## CdIn2GeAs4 (I-42m)
r2SCAN+rVV10 results
energy above hull: 6 meV/atom
cohesive energy: 3.11 eV/atom
density: 5.59 g/cm³